First-principles data

With r2SCAN+D3(BJ)-ATM, we obtain for Al3Ga2NPAs3 (space group Cm, #8) a unit-cell volume of 386.6 Å³ and a number of formula units Z of 2. Calculations on AlMoO4 (space group P-1, #2) with r2SCAN yield a unit cell volume of 117.5 Å³, a number of atoms in the cell of 12 and a volume per atom of 9.790 Å³. With r2SCAN, we obtain for Ba8Al16O31 (space group P312, #149) a unit cell volume of 828.9 Å³, a number of formula units Z of 1 and a volume per atom of 15.07 Å³. Calculations on Mn5Al (space group Cmmm, #65) with PET-OMat-S (machine-learned potential) yield a volume of the conventional unit cell of 136.9 Å³ and a number of formula units Z of 2. Calculations on ordered InP0.8Sb0.2 (space group R3m, #160) with GFN1-xTB (tight binding) yield a volume of the unit cell (hexagonal axes, 30 atoms) of 836.6 Å³. Calculations on CoNi12Ga3 (space group P4/mmm, #123) with MACE-MPA-0 (machine-learned potential) yield a conventional cell volume of 181.5 Å³, a number of formula units Z of 1 and a volume per atom of 11.34 Å³. With r2SCAN+rVV10, we obtain for TiNb2Ni3Cu3Al3 (space group Imm2) a cell volume of 316.9 Å³ and a number of atoms in the cell of 24. With r2SCAN, we obtain for AcPd3 (space group P63/mmc) a volume of the conventional unit cell (24 atoms) of 481.9 Å³. Calculations on PbLa2Br2 (space group P-3m1, #164) with HSEsol yield a unit cell volume of 177.3 Å³ and a number of atoms in the cell of 5. Calculations on Mn3CoFe6Ni6 (space group I4mm) with MEAM (force field) yield a volume of the unit cell (Z = 2) of 370.5 Å³ and a volume per atom of 11.58 Å³. Calculations on B3 MgSe with TM yield a cell volume V (8 atoms) of 207.3 Å³. Calculations on Hf2SnS2Se4 (space group P3m1) with r2SCAN+D3(BJ) yield a cell volume (9 atoms) of 221.0 Å³ and a volume per atom of 24.55 Å³. Calculations on Y2Sc2InN5 (space group I4mm, #107) with MACE-MPA-0+D3(BJ) (machine-learned potential) yield a cell volume (Z = 2) of 258.3 Å³ and a volume per atom of 12.92 Å³. Calculations on InGaSe2I2 (space group P1, #1) with PET-OMat-S+D3(BJ) (machine-learned potential) yield a volume of the conventional unit cell of 194.8 Å³ and a number of formula units Z of 1. Calculations on ScGaN2 (space group P3m1, #156) with LDA yield a volume of the conventional unit cell of 50.17 Å³, a number of formula units Z of 1 and a volume per atom of 12.54 Å³. With B1WC, we obtain for BaAl2PbO6 (space group R-3, #148) a unit cell volume (hexagonal axes) of 435.9 Å³ and a number of atoms in the cell of 30.